{"formula": "wurtzite-derived CdGeN2", "case": "at 600 K", "xc": "DFT-r2SCAN", "lattice thermal conductivity within one 100 nm grain (a) [W/(m K)]": 4.2, "lattice thermal conductivity within one 100 nm grain (b) [W/(m K)]": 4.9, "lattice thermal conductivity within one 100 nm grain (c) [W/(m K)]": 4.7}
{"formula": "Ba9Ge4O", "sg": "I4/m", "case": "at 300 K", "xc": "DFT-r2SCAN", "lattice thermal conductivity within one 100 nm grain (a) [W/(m K)]": 0.36, "lattice thermal conductivity within one 100 nm grain (b) [W/(m K)]": 0.36, "lattice thermal conductivity within one 100 nm grain (c) [W/(m K)]": 0.60}